Computed values

Nb6AlIn2C3 (Cm); r2SCAN meta-GGA; unit-cell volume 369.2 Å³; number of atoms in the cell 24
Cs2FCl (P4/mbm); SevenNet-0 (machine-learned potential); volume of the unit cell 275.4 Å³; number of formula units Z 2; volume per atom 34.43 Å³
CoBeSi (Imm2); r2SCAN meta-GGA; unit cell volume (6 atoms) 58.20 Å³; volume per atom 9.700 Å³
NiIr (P4/mmm); SevenNet-0 (machine-learned potential); unit cell volume (2 atoms) 25.47 Å³; volume per atom 12.73 Å³